Simulation summary

At the r²SCAN+rVV10 level, the (210) surface of Ga3AlSb4 in P-43m (ending in Al (out of GaAl) over half a plane of Sb, half a plane of Ga and 2 Sb, from the bulk band edges) shows an E_vac − E_VBM of 4.59 eV. According to r²SCAN+rVV10 shifted to the HSE06 gap, AuTeCl7 in P-1, no. 2 has an optical absorption edge at 1 μm⁻¹ (direct transitions only) of 2.87 eV, a calculated offset of the absorption onset above the band gap of 0.25 eV, an optical absorption edge at 10 μm⁻¹ (direct transitions only) of 3.54 eV, an absorption coefficient at 589 nm from direct transitions of 0.00 per μm and a theoretical maximum power conversion efficiency of a 0.5 μm thick solar cell from direct absorption of 5.5 %. At the r²SCAN level, MoNiP2 in P63/mmc, no. 194 shows a phonon contribution to the Helmholtz free energy (T = 50 K) of 50 meV/atom, a phonon contribution to the Helmholtz free energy (T = 100 K) of 48 meV/atom, a phonon contribution to the Helmholtz free energy (T = 200 K) of 38 meV/atom, a phonon contribution to the Helmholtz free energy (T = 298 K) of 19 meV/atom, a phonon contribution to the Helmholtz free energy (T = 600 K) of -79 meV/atom and a phonon contribution to the Helmholtz free energy (T = 1000 K) of -267 meV/atom. At the r²SCAN+SOC level, electrons in SrThBr6 in Pmma (remark: The electrons are so heavy that they may hop rather than move in bands, which the calculation assumes) shows a thermoelectric power at 600 K and a carrier density of 1e+18 cm⁻³ of -770 μV K⁻¹, a thermoelectric power at 600 K and a carrier density of 1e+19 cm⁻³ of -572 μV K⁻¹, a thermoelectric power at 600 K and a carrier density of 1e+20 cm⁻³ of -373 μV K⁻¹ and a thermoelectric power at 600 K and a carrier density of 1e+21 cm⁻³ of -172 μV K⁻¹.